compound; space group; method; remark; magnetic moment per formula unit [μB]
In(OH)3; R-3; r2SCAN; -; 0.00
cubic GaMo4S8; -; LDA; -; 0.89
YBiSnO6; P2/c; r2SCAN+rVV10; -; 0.00
Li6Fe2Zn5; I-43m; PBE; another spin order may be lower; 4.09
NaRh2H6; P-6m2; r2SCAN; the magnetic order is undecided; 0.49
sillimanite (Al2SiO5); Pnma; r2SCAN; -; 0.00
CaZnSn; P63mc; r2SCAN+rVV10; -; 0.00
Sc3CO2; C2/m; PBEsol; -; 0.00